When Ba2ZrSnO6 (space group P4/mmm) is calculated with DFT-PBE, the unit cell volume is 149.2 Å³ and the number of atoms in the cell is 10.

When CsCl-type CdNd is calculated with DFT-PBEsol, the unit cell volume is 54.14 Å³ and the number of atoms in the cell is 2.

We ran PET-OMAD-S (machine-learned potential) on orthorhombic PdSi and found that its unit-cell volume is 116.2 Å³ and its number of formula units Z is 4.

We ran r2SCANh on monoclinic Be₇Zn₇AgTlS₁₆ (space group Cm, No. 8) and found that its unit cell volume (64 atoms) is 1142 Å³.

We ran DFT-PBEsol on Ta4V2N3 (space group C2/m) and found that its unit-cell volume (Z = 2) is 219.1 Å³ and its volume per atom is 12.17 Å³.

We ran vdW-DF2 on monoclinic Al₂Ga₂PSb₃ (space group C2, No. 5) and found that its unit-cell volume is 480.2 Å³ and its number of atoms in the cell is 16.

When monoclinic AgCsCl₄ (space group C2/c, No. 15) is calculated with r2SCAN+rVV10, the cell volume V (24 atoms) is 701.3 Å³.

We ran DFT-r2SCAN on cubic InAu₂Mg (space group Fm3̄m, No. 225) and found that its unit-cell volume is 298.4 Å³ and its number of formula units Z is 4.

When cubic SiSn (space group Pm3̄m, No. 221) is calculated with WC, the cell volume is 41.45 Å³ and the number of formula units Z is 1.

When orthorhombic TiHfO₄ (space group Pnc2, No. 30) is calculated with DFT-r2SCAN, the volume of the unit cell (12 atoms) is 135.2 Å³.

When orthorhombic Sn₂Cd₂S₂TeSe (space group Pmm2, No. 25) is calculated with MACE-MPA-0 (machine-learned potential), the unit-cell volume is 414.9 Å³ and the number of formula units Z is 2.

We ran r2SCAN+rVV10 on monoclinic C₁₈H₁₅FO (space group Pc, No. 7) and found that its conventional cell volume is 639.1 Å³ and its number of formula units Z is 2.

We ran DFT-r2SCAN on cubic Cd₃Nb (space group Pm3̄m, No. 221) and found that its volume of the unit cell is 77.96 Å³ and its number of atoms in the cell is 4.

We ran DFT-PBEsol on cubic Yb (space group Fm3̄m, No. 225) and found that its unit-cell volume is 130.3 Å³ and its number of atoms in the cell is 4.

When orthorhombic TiSnBa₂O₆ (space group Pmm2, No. 25) is calculated with DFT (LDA), the unit-cell volume (Z = 1) is 130.0 Å³.

We ran PET-OMat-S (machine-learned potential) on CeMg2Si2-type Pd₂BaAs₂ (remark: doubtful: it relaxed to a cell whose proportions differ from the given one's by over 8%) and found that its volume of the unit cell is 113.9 Å³ and its number of atoms in the cell is 5.

When orthorhombic ScB₇N₈ (space group Imm2, No. 44) is calculated with r2SCAN+D3(BJ), the volume of the conventional unit cell is 309.9 Å³ and the number of formula units Z is 2.

We ran DFT-PBE on orthorhombic Zr₂HfN₃ (space group Immm, No. 71) and found that its conventional cell volume is 143.9 Å³, its number of formula units Z is 2 and its volume per atom is 11.99 Å³.

We ran DFT-r2SCAN on trigonal WZrN₂ (space group P3m1, No. 156) and found that its unit-cell volume is 177.2 Å³ and its number of atoms in the cell is 16.

When GaB3As3Sb (space group P3m1) is calculated with MS1, the cell volume V (Z = 1) is 136.0 Å³.

When orthorhombic Au₂La₂Ge₃ (space group Cmcm, No. 63) is calculated with DFT-r2SCAN, the unit cell volume is 627.2 Å³ and the number of formula units Z is 4.

We ran MEAM (force field) on tetragonal Ni₄Fe (space group I4/m, No. 87) and found that its unit cell volume is 111.9 Å³ and its number of formula units Z is 2.

We ran r2SCAN+D3(BJ)+SOC on rhombohedral AlInP₂ (space group R3m, No. 160) and found that its volume of the conventional unit cell (hexagonal axes) is 546.0 Å³ and its number of atoms in the cell is 24.

When trigonal InAgAu₂Cu (space group P3m1, No. 156) is calculated with DFT-PBEsol, the unit cell volume (5 atoms) is 91.26 Å³ and the volume per atom is 18.25 Å³.

When monoclinic Cd₂Cs₂F₇ (space group C2/m, No. 12) is calculated with DFT-r2SCAN, the cell volume is 436.7 Å³ and the number of atoms in the cell is 22.

We ran GFN1-xTB (tight binding) on monoclinic Al₈PAs₇ (space group Pm, No. 6) and found that its unit-cell volume (16 atoms) is 345.8 Å³ and its volume per atom is 21.61 Å³.

We ran r2SCAN+rVV10 on Cu (space group Fm-3m) and found that its unit cell volume is 45.35 Å³, its number of atoms in the cell is 4 and its volume per atom is 11.34 Å³.

When La2S3 (space group C2/m) is calculated with DFT-r2SCAN, the unit cell volume is 635.0 Å³ and the number of formula units Z is 4.

We ran r2SCAN+U on rhombohedral Mn₃Ni₂O₈ (space group R3̄m, No. 166) and found that its unit cell volume (hexagonal axes, 39 atoms) is 418.5 Å³.

We ran DFT (LDA) on BaCd (space group R-3m) and found that its unit cell volume (hexagonal axes, 6 atoms) is 204.0 Å³ and its volume per atom is 34.00 Å³.

When YMn2CP (space group Cmcm) is calculated with DFT-r2SCAN, the cell volume V is 280.0 Å³, the number of atoms in the cell is 20 and the volume per atom is 14.00 Å³.

We ran DFT-HSE06 on Ti5HfCN5 (space group P3m1) and found that its unit cell volume is 117.7 Å³, its number of atoms in the cell is 12 and its volume per atom is 9.808 Å³.